## Ga2AlPN2 [Imm2]
OFR2 results
mean density of states in a window of roughly ±0.2 eV centred on E_F: 0.043 states/eV per atom

## InSb2Se, isolated sheet, two layers, parallel, Sb over In
r2SCAN+D3(BJ) results
mean density of states in a window of roughly ±0.2 eV centred on E_F: 0.387 states/eV per atom
bilayer binding energy: 0.477 J/m^2

## AgCuAl3 [Imm2]
r2SCAN meta-GGA results
mean density of states in a window of roughly ±0.2 eV centred on E_F: 0.328 states/eV per atom

## Nb4B2SnAs [P-6m2]
WC results
mean density of states in a window of roughly ±0.2 eV centred on E_F: 0.397 states/eV per atom

## intermetallic MoNiAg2Al6 [Amm2], at 3 GPa
r2SCAN meta-GGA results
mean density of states in a window of roughly ±0.2 eV centred on E_F: 0.282 states/eV per atom

## inverse Heusler Fe2CoSi [F-43m]
optB88-vdW results
mean density of states in a window of roughly ±0.2 eV centred on E_F: 0.392 states/eV per atom
mean magnitude of the group velocity on the Fermi surface: 4.229 10⁵ m/s
spin polarization P close to the Fermi level: 51.16 %
maximum spin magnetic moment on a single atom: 2.634 Bohr magnetons

## Y3Rh2NiIn3 [P-62m], (10-10) surface, 12.8 Å film
r2SCAN+rVV10 results
mean density of states in a window of roughly ±0.2 eV centred on E_F: 0.647 states/eV per atom

## Mo3Cu [Pm-3n], on the lattice of Mo3Al
mBEEF results
remark: doubtful: the average over energy may be far from the value at the Fermi level itself, and can even change the other way
mean density of states in a window of roughly ±0.2 eV centred on E_F: 0.736 states/eV per atom

## Ga3Al2PSb4 [R3m]
r2SCAN meta-GGA results
mean density of states in a window of roughly ±0.2 eV centred on E_F: 0.034 states/eV per atom

## nickel sulfide Ni3S [Cmcm]
OFR2 results
mean density of states in a window of roughly ±0.2 eV centred on E_F: 0.913 states/eV per atom

## intermetallic ZrPt2Zn [P4/mmm]
BEEF-vdW results
mean density of states in a window of roughly ±0.2 eV centred on E_F: 0.782 states/eV per atom
mean magnitude of the group velocity on the Fermi surface: 3.532 10⁵ m/s

## strontium palladium phosphide SrPdP [I41md]
DFT (PBEsol) results
mean density of states in a window of roughly ±0.2 eV centred on E_F: 0.430 states/eV per atom
arithmetic mean of the Voigt and Reuss shear moduli: 37.47 GPa
Hill-averaged Young's modulus: 98.12 GPa
elastic modulus C11: 119.8 GPa
elastic modulus C12: 55.45 GPa
elastic modulus C13: 67.61 GPa

## AlBNP [Pmm2], -3% biaxial strain in the (010) plane, other dimensions held
r2SCAN+D4 results
mean density of states in a window of roughly ±0.2 eV centred on E_F: 0.138 states/eV per atom
total energy per atom referenced to zero strain: 24.96 meV atom⁻¹
mean in-plane stress σ_∥ (positive = tensile): -12.41 GPa

## (100)-oriented intermetallic Ca2Al3 surface [Fdd2], 7.6 Å film
r2SCAN meta-GGA results
mean density of states in a window of roughly ±0.2 eV centred on E_F: 0.626 states/eV per atom

## intermetallic Mn2Ni3 [R-3m], -3.6% biaxial strain in the (10-10) plane, other dimensions held
DFT (PBEsol) results
remark: doubtful
mean density of states in a window of roughly ±0.2 eV centred on E_F: 1.519 states/eV per atom
maximum spin magnetic moment on a single atom: 0.402 Bohr magnetons

## intermetallic Ti2Pt3 [C2/m]
HSE06 hybrid DFT results
mean density of states in a window of roughly ±0.2 eV centred on E_F: 0.617 states/eV per atom

## calcium titanium bismuth oxide Ca2TiBiO6 [R3]
MS2 results
mean density of states in a window of roughly ±0.2 eV centred on E_F: 0.324 states/eV per atom

## cubic NbC
HSE06 hybrid DFT results
mean density of states in a window of roughly ±0.2 eV centred on E_F: 0.285 states/eV per atom
mean magnitude of the group velocity on the Fermi surface: 10.40 10⁵ m/s

## Rh2As [Fm-3m]
HSE12 results
mean density of states in a window of roughly ±0.2 eV centred on E_F: 0.257 states/eV per atom
mean magnitude of the group velocity on the Fermi surface: 10.75 10⁵ m/s

## intermetallic Cu5Al, (10-10) slab, about 8 Å thick ({11-20} on the underlying hexagonal axes)
DFT (PBEsol) results
mean density of states in a window of roughly ±0.2 eV centred on E_F: 0.339 states/eV per atom

## yttrium tungsten boride YW2B6 [P6/mmm]
r2SCAN meta-GGA results
mean density of states in a window of roughly ±0.2 eV centred on E_F: 0.420 states/eV per atom

## tin telluride Sn3Te4 [R-3m]
LAK results
mean density of states in a window of roughly ±0.2 eV centred on E_F: 0.194 states/eV per atom

## Cu3AsTe4 [I-42m]
DFT (PBEsol) results
mean density of states in a window of roughly ±0.2 eV centred on E_F: 0.382 states/eV per atom
arithmetic mean of the Voigt and Reuss shear moduli: 19.73 GPa
Hill-averaged Young's modulus: 53.39 GPa
elastic modulus C11: 79.89 GPa
elastic modulus C12: 52.66 GPa
elastic modulus C13: 50.97 GPa

## platinum gallium germanide Pt6GaGe [I-42m], +1.6% biaxial strain in the (001) plane, other dimensions held
DFT (PBEsol) results
mean density of states in a window of roughly ±0.2 eV centred on E_F: 0.555 states/eV per atom
total energy per atom referenced to zero strain: 11.09 meV atom⁻¹
mean in-plane stress σ_∥ (positive = tensile): 7.334 GPa

## Ba2HfTaO6 [P4/mmm]
DFT (PBEsol) results
mean density of states in a window of roughly ±0.2 eV centred on E_F: 0.224 states/eV per atom
arithmetic mean of the Voigt and Reuss shear moduli: 95.43 GPa
Hill-averaged Young's modulus: 243.6 GPa
elastic modulus C11: 301.9 GPa
elastic modulus C12: 149.6 GPa
elastic modulus C13: 92.20 GPa

## full-Heusler Co2MnGa, +0.8% uniaxial strain along [110]
DFT-LDA results
mean density of states in a window of roughly ±0.2 eV centred on E_F: 0.594 states/eV per atom
mean magnitude of the group velocity on the Fermi surface: 1.828 10⁵ m/s
spin polarization P close to the Fermi level: 76.00 %
maximum spin magnetic moment on a single atom: 2.587 Bohr magnetons
measured: unstrained Co2MnGa (L21, Fm-3m): ordered moment = 3 μB (for Mn)

## lanthanum copper zinc germanide LaCuZnGe2 [I-4m2]
HSE12 results
mean density of states in a window of roughly ±0.2 eV centred on E_F: 0.253 states/eV per atom

## palladium silicide PdSi2 [Pnnm]
HSE06 hybrid DFT results
mean density of states in a window of roughly ±0.2 eV centred on E_F: 0.258 states/eV per atom

## intermetallic NiCuAl4 [C2/m]
HSE12s results
mean density of states in a window of roughly ±0.2 eV centred on E_F: 0.293 states/eV per atom

## intermetallic Ti5Mo [P-1]
WC results
mean density of states in a window of roughly ±0.2 eV centred on E_F: 1.253 states/eV per atom

## calcium scandium hafnium nitride CaScHf2N4 [Imma], (110)-oriented surface, 11.4 Å film
r2SCAN meta-GGA results
mean density of states in a window of roughly ±0.2 eV centred on E_F: 0.118 states/eV per atom

## intermetallic MnAu4Mg3 [I4/mmm], +0.75% biaxial strain in the (001) plane
MS-PBEl results
mean density of states in a window of roughly ±0.2 eV centred on E_F: 0.315 states/eV per atom
spin polarization P close to the Fermi level: -10.96 %
maximum spin magnetic moment on a single atom: 4.114 Bohr magnetons